In2Te5 in C2/m, holes / r2SCAN + spin-orbit coupling (remark: The undoped crystal's own electrons and holes change the coefficient by 10 μV/K or more up to 10¹⁹ per cm³ at 900 K, and the second set's often at heavier doping and lower temperature too. Those values hang on the gap, and on giving electrons and holes the same relaxation time. r2SCAN usually makes a gap too narrow) / Seebeck coefficient at 900 K (doping 1e+18 per cm³): 206 μV/K / Seebeck coefficient at 900 K (doping 1e+19 per cm³): 494 μV/K / Seebeck coefficient at 900 K (doping 1e+20 per cm³): 313 μV/K / Seebeck coefficient at 900 K (doping 1e+21 per cm³): 139 μV/K
La2OTe2 in Ibam, electrons / r2SCAN + spin-orbit coupling (remark: The undoped crystal's own electrons and holes change the coefficient by 10 μV/K or more up to 10¹⁸ per cm³ at 600 K and up to 10¹⁹ at 900 K, and the second set's often at heavier doping and lower temperature too. Those values hang on the gap, and on giving electrons and holes the same relaxation time. r2SCAN usually makes a gap too narrow. HSE06 gives these bands a gap of 0.59 eV) / Seebeck coefficient at 900 K (doping 1e+18 per cm³): -95 μV/K / Seebeck coefficient at 900 K (doping 1e+19 per cm³): -252 μV/K / Seebeck coefficient at 900 K (doping 1e+20 per cm³): -151 μV/K